Computed values

compound	space group	case	theory	remark	result
Al<sub>2</sub>FeHf<sub>2</sub>Ir<sub>2</sub>Ni	P-4m2, no. 115	-	r2SCAN meta-GGA	-	bulk modulus 193 GPa
Cu<sub>3</sub>Sn (001) (Pmmn)/NdSe<sub>2</sub> (100) (P2<sub>1</sub>/c)	-	-	r2SCAN+rVV10	this method failed a lab check: work of separation	work of separation 0.65 J/m²
ordered Mg<sub>0.25</sub>Cd<sub>0.75</sub>O	P-43m, no. 215	F<sub>O</sub> defect	HSE06 hybrid DFT	-	transition level above valence band (+1/0) 1.80 eV; transition level below conduction band (+1/0) 0.03 eV
C<sub>11</sub>H<sub>15</sub>FN<sub>2</sub>O<sub>5</sub>	C2, no. 5	-	r2SCAN+rVV10	-	electron effective mass 12.00 m_e
PbTiSbO6	P-31c	-	HSE06 hybrid DFT	-	calculated band gap with spin-orbit coupling 0.00 eV
MnMoSc<sub>2</sub>(110) surface	P4mm, no. 99	film thickness 8.5 Å	r2SCAN+rVV10	-	density of states within about 0.2 eV of the Fermi level 0.843 states/eV per atom
InPt<sub>2</sub>Se<sub>3</sub>	P-3m1, no. 164	-	r2SCAN meta-GGA	-	permittivity at 633 nm (ε1) 4.7; permittivity at 633 nm (ε2) 15
huntite-type Al<sub>3</sub>B<sub>4</sub>GdO<sub>12</sub>	-	-	r2SCAN meta-GGA	-	magnetic moment 0.3 μB/atom
6H-SiC (000-1) covered by YNi	-	-	r2SCAN with HSE06 band edges	this method failed its lab check	electron barrier 1.45 eV; hole barrier 1.46 eV
BaSe3	P-421m	As on Se's site, site 2c at 0 0.5 0.17, in the growth that favours it most	r2SCAN+rVV10 with HSE06 band edges	-	formation energy with Fermi level in mid gap 0.78 eV
As<sub>4</sub>MgSn<sub>2</sub>Zn	I-4, no. 82	-	r2SCAN and r2SCAN+rVV10	-	electronic permittivity 11.5; ionic permittivity 2.26; refractive index 3.40; birefringence 0.055; reflectance below the gap 0.297; electronic polarisability 38.9 Å³ per formula unit
HfInNiS<sub>3</sub>	P-1, no. 2	-	r2SCAN meta-GGA	-	states at the Fermi level 0.18 per eV per atom